Q: What does r2SCAN meta-GGA give for WRuOs (space group Ama2)?
A: The net moment per formula unit is 0.00 μB.

Q: What does r2SCAN meta-GGA give for KLiO2 (space group C2)?
A: The net moment per formula unit is 0.00 μB.

Task: estimate the DFT (PBE) result for Co2NiFe (space group P4/mmm).
Answer: net moment per formula unit 6.54 μB

Q: What does mBEEF give for LaFe2Zn2C (space group P4/mmm) (remark: another spin order may be lower)?
A: The net moment per formula unit is 3.92 μB.